At the LAK level, monazite-type lead chromate shows a formation energy per atom of -1.83 eV/atom. Experimentally, PbCrO4 (P21/c) has a formation enthalpy of -930.9 kJ/mol (298.15 K).
According to r2SCAN+rVV10 shifted to the HSE06 gap, KBiP2S7 (space group P21/c) has a refractive index at 589 nm in a direction 10° from the a axis of 2.56, a nb(589 nm) of 2.62 and a refractive index at 589 nm at 11° to the c axis of 2.73.
According to r2SCAN+U+rVV10, Rb2MoBrCl6 (space group P1) has a magnetic moment at the Mo site of 1.27 Bohr magnetons and a magnetic moment at the Br site of -0.39 Bohr magnetons.
At the DFT-HSE06 level, Y2InAlN4 (space group C2/m) shows a calculated lowest direct bandgap of 2.942 eV.